Calculated properties

formula & space group & case & method & remark & result \\
\hline
HfNbMn4 & F-43m & - & r2SCAN meta-GGA & - & sizes of spin moments (with spin-orbit coupling, Nb) 0.59 μB; sizes of spin moments (with spin-orbit coupling, Mn) 3.09 μB \\
C2H5ClCuO4 & P2_1/c & - & r²SCAN+rVV10 & - & field gradient Vzz (Cu) -12.9 ×10²¹ V/m²; field gradient's asymmetry (Cu) 0.23; quadrupole coupling size (Cu) 68.7 MHz; highest NQR line (Cu) 34.6 MHz; field gradient Vzz (Cl) 11.2 ×10²¹ V/m²; field gradient's asymmetry (Cl) 0.63 \\
CsSmMnSe3 & Cmcm & double counting: following, bands: r2scan, kelvin: 600 & r²SCAN+DMFT at 600 K with no U on the anions & 4f levels left out & magnetic ions' share of the states at the poorer edge of the gap by DMFT, taken as 0 if there is no gap or a wide band sets it 26 % \\
Ag4CuIn & F-43m & - & PBEsol+SOC & - & calculated band gap 0.00 eV \\
CaLaC4 & P4/mmm & - & r2SCAN meta-GGA & - & shear modulus 33 GPa; Young's modulus 86 GPa \\
tungsten disulfide (0001) [P6_3/mmc]/KDyS2(0001) [R-3m] heterointerface & - & - & r²SCAN+rVV10 with HSE06 band edges & 4f levels left out & valence offset (film less substrate) -0.62 eV; conduction offset (film less substrate) -2.28 eV \\
CuGa2PS2 & I-4m2 & - & HSE06 hybrid DFT & - & lattice constant a 3.791 Å; lattice constant c 16.25 Å; density 4.239 g/cm³; mean distance to the nearest neighbour 2.326 Å; shortest distance from S to its first shell of neighbours 2.323 Å; longest distance from S to its first shell of neighbours 2.324 Å \\
Pnma Co2Si(001) on P42/mcm AgTaF6(110) & - & - & r²SCAN+rVV10 & this method failed a lab check: work of separation & work of separation 1.00 J/m² \\
WMoSeS3 & P3m1 & - & GW (G0W0 from r²SCAN) & - & calculated least direct gap 1.34 eV; quasiparticle weight at valence top 0.76; quasiparticle weight at conduction bottom 0.74; calculated band gap with spin-orbit coupling 1.22 eV; calculated least direct gap with spin-orbit coupling 1.25 eV \\
AgCuHgSiS4 & I-4 & - & PET-MAD-S 1.6 (machine-learned potential) & - & bulk modulus 67 GPa \\
K3Pd3As2 & R-3m & - & r²SCAN+rVV10 & - & states at the Fermi level per eV per atom of its element (Pd 4d) 0.36; states at the Fermi level per eV per atom of its element (As 4s) 0.003; states at the Fermi level per eV per atom of its element (As 4p) 0.83 \\
LaNbNi10 & Pmmm & - & r²SCAN + spin-orbit coupling & - & orbital moments (spins along c, Nb) -0.003 μB; orbital moments (spins along b, Nb) -0.002 μB \\